{"formula": "ZrTaSeTe3", "sg": "P3m1", "xc": "r2SCAN+D3(BJ)", "unit cell volume (Z = 1) [Å³]": 165.2, "volume per atom [Å³]": 27.54}
{"formula": "Nb3AuC2", "sg": "P63/mmc", "xc": "r2SCAN meta-GGA", "unit cell volume [Å³]": 166.1, "number of formula units Z": 2}